Calculated properties

TiNi10B3 (No. 225) by r²SCAN → average Bader volume per Ti atom 9.2 Å³, average Bader volume per Ni atom 10.8 Å³, average Bader volume per B atom 7.2 Å³
Ba6CuAg3 (No. 11) by r²SCAN → average Bader volume per Ba atom 41.9 Å³, average Bader volume per Cu atom 38.8 Å³, average Bader volume per Ag atom 45.1 Å³
Ba2GaSbO (No. 11) by r²SCAN+rVV10 → average Bader volume per Ba atom 29.3 Å³, average Bader volume per Ga atom 26.4 Å³, average Bader volume per Sb atom 46.8 Å³, average Bader volume per O atom 17.4 Å³
MoSAt (No. 216) by r²SCAN+rVV10 → average Bader volume per Mo atom 14.3 Å³, average Bader volume per S atom 24.7 Å³, average Bader volume per At atom 35.4 Å³
SrAl3Si (No. 107) by r²SCAN → average Bader volume per Sr atom 19.2 Å³, average Bader volume per Al atom 17.6 Å³, average Bader volume per Si atom 34.0 Å³
Sr2SiSe4 (No. 11) by r²SCAN+rVV10 → average Bader volume per Sr atom 19.7 Å³, average Bader volume per Si atom 7.8 Å³, average Bader volume per Se atom 36.3 Å³
La6FeAu2 (No. 14) by r²SCAN → average Bader volume per La atom 30.3 Å³, average Bader volume per Fe atom 22.3 Å³, average Bader volume per Au atom 38.3 Å³
ScHf4N4 (No. 87) by r²SCAN → average Bader volume per Sc atom 10.8 Å³, average Bader volume per Hf atom 13.8 Å³, average Bader volume per N atom 12.5 Å³
FeH2C8O8F12 (No. 2) by r²SCAN+U+rVV10 → average Bader volume per Fe atom 9.4 Å³, average Bader volume per H atom 1.4 Å³, average Bader volume per C atom 3.9 Å³, average Bader volume per O atom 15.7 Å³, average Bader volume per F atom 15.1 Å³
Ag2Au6Ge (No. 65) by r²SCAN → average Bader volume per Ag atom 16.1 Å³, average Bader volume per Au atom 18.9 Å³, average Bader volume per Ge atom 15.5 Å³
CaSiSe3 (No. 14) by r²SCAN+rVV10 → average Bader volume per Ca atom 15.1 Å³, average Bader volume per Si atom 8.5 Å³, average Bader volume per Se atom 38.7 Å³
Ba3Au4In4 (Immm) by r²SCAN → average Bader volume per Ba atom 26.8 Å³, average Bader volume per Au atom 30.9 Å³, average Bader volume per In atom 24.3 Å³
MgNi4P2 (No. 136) by r²SCAN → average Bader volume per Mg atom 5.5 Å³, average Bader volume per Ni atom 11.6 Å³, average Bader volume per P atom 16.2 Å³
V4Ru5Pd (No. 123) by r²SCAN → average Bader volume per V atom 9.0 Å³, average Bader volume per Ru atom 16.9 Å³, average Bader volume per Pd atom 16.4 Å³
Mg2In5 (No. 15) by r²SCAN → average Bader volume per Mg atom 8.8 Å³, average Bader volume per In atom 30.7 Å³
CeS2Cl2 (No. 12) by r²SCAN+rVV10 → average Bader volume per Ce atom 17.6 Å³, average Bader volume per S atom 27.9 Å³, average Bader volume per Cl atom 29.9 Å³
MoZn3 (No. 221) by r²SCAN → average Bader volume per Mo atom 16.3 Å³, average Bader volume per Zn atom 13.2 Å³
Cu2NiGaS4 (No. 121) by r²SCAN → average Bader volume per Cu atom 13.1 Å³, average Bader volume per Ni atom 12.5 Å³, average Bader volume per Ga atom 12.4 Å³, average Bader volume per S atom 23.0 Å³
AgCO2N6 (No. 13) by r²SCAN → average Bader volume per Ag atom 19.8 Å³, average Bader volume per C atom 6.2 Å³, average Bader volume per O atom 15.2 Å³, average Bader volume per N atom 10.4 Å³
Nb3V8Sn (No. 156) by r²SCAN → average Bader volume per Nb atom 17.1 Å³, average Bader volume per V atom 13.6 Å³, average Bader volume per Sn atom 22.2 Å³
Ag14AuGa (Amm2) by r²SCAN → average Bader volume per Ag atom 17.1 Å³, average Bader volume per Au atom 20.2 Å³, average Bader volume per Ga atom 15.3 Å³
TlV2Cl6 (No. 12) by r²SCAN+U+rVV10 → average Bader volume per Tl atom 32.5 Å³, average Bader volume per V atom 10.2 Å³, average Bader volume per Cl atom 29.9 Å³
Ba2ScO3Cl (No. 129) by r²SCAN → average Bader volume per Ba atom 23.8 Å³, average Bader volume per Sc atom 8.8 Å³, average Bader volume per O atom 15.2 Å³, average Bader volume per Cl atom 29.4 Å³
TlBiMn2O6 (No. 146) by r²SCAN+U → average Bader volume per Tl atom 16.0 Å³, average Bader volume per Bi atom 17.1 Å³, average Bader volume per Mn atom 7.9 Å³, average Bader volume per O atom 11.9 Å³
Gd2SiO5 (P21/c) by r²SCAN → average Bader volume per Gd atom 14.3 Å³, average Bader volume per Si atom 2.8 Å³, average Bader volume per O atom 14.4 Å³
BaCa3Te4 (P63/mmc) by r²SCAN+rVV10 → average Bader volume per Ba atom 29.6 Å³, average Bader volume per Ca atom 15.0 Å³, average Bader volume per Te atom 50.3 Å³
Pt2HfGa (No. 225) by r²SCAN → average Bader volume per Pt atom 20.8 Å³, average Bader volume per Hf atom 12.0 Å³, average Bader volume per Ga atom 12.6 Å³
AuSb2Xe2F12 (No. 2) by r²SCAN+rVV10 → average Bader volume per Au atom 19.8 Å³, average Bader volume per Sb atom 8.3 Å³, average Bader volume per Xe atom 38.7 Å³, average Bader volume per F atom 15.3 Å³
La3Co7Pt2 (R-3m) by r²SCAN → average Bader volume per La atom 20.1 Å³, average Bader volume per Co atom 14.8 Å³, average Bader volume per Pt atom 19.1 Å³
beta-bismuth(III) arsenate by r²SCAN → average Bader volume per Bi atom 16.3 Å³, average Bader volume per As atom 7.1 Å³, average Bader volume per O atom 13.2 Å³
BaSn4Bi2 (No. 12) by r²SCAN+rVV10 → average Bader volume per Ba atom 28.1 Å³, average Bader volume per Sn atom 29.6 Å³, average Bader volume per Bi atom 34.8 Å³
Y2Ni (No. 12) by r²SCAN → average Bader volume per Y atom 22.8 Å³, average Bader volume per Ni atom 28.0 Å³